DFT results

r2SCAN predicts that Co<sub>4</sub>Ni<sub>5</sub>Ga (Cmmm) has a largest atomic moment of 2.02 μB, a magnetisation of 1.07 T, a size of the spin polarisation at Fermi level of 57 % and a lead of parallel spins over the best other order of 8.5 meV per magnetic atom.
r2SCAN+rVV10 predicts that TlLaMgBr<sub>6</sub> (P-31c) has a highest NQR line (Br) of 37.8 MHz.